Simulation summary

| Compound | Space group | Theory | Result |
|---|---|---|---|
| Mg2AgInSe4 | Cm | DFT-HSE06 | conventional cell volume (16 atoms) 436.6 Å³ |
| Re2SSe2Te | P3m1 | DFT (LDA) | volume of the conventional unit cell 116.6 Å³; number of atoms in the cell 6; volume per atom 19.44 Å³ |
| SrPd2As2 | P4/mmm | DFT-PBE | conventional cell volume 103.5 Å³; number of atoms in the cell 5 |
| CoNiAlSi | F-43m | DFT-r2SCAN | volume of the conventional unit cell (Z = 4) 176.5 Å³; volume per atom 11.03 Å³ |
| wurtzite CdSe | P63mc | MACE-MPA-0 (machine-learned potential) | volume of the conventional unit cell (4 atoms) 121.2 Å³ |
| Ti3ZnN | P63/mmc | rMS-RPBEl | unit-cell volume (Z = 2) 138.4 Å³ |
| Sc2Pt3Sn | P-3m1 | DFT-r2SCAN | cell volume (Z = 2) 213.6 Å³; volume per atom 17.80 Å³ |
| ZrW2S8 | P-3m1 | r2SCAN+D3(BJ) | unit cell volume (11 atoms) 279.6 Å³ |